{"compound": "BiScO4", "space_group": "P2/c", "method": "the RPA on a reaction (on r²SCAN's orbitals, with some energies from r²SCAN)", "remark": "from its rivals", "mean voltage with Li down to 1.5 V by the RPA [V]": 2.48}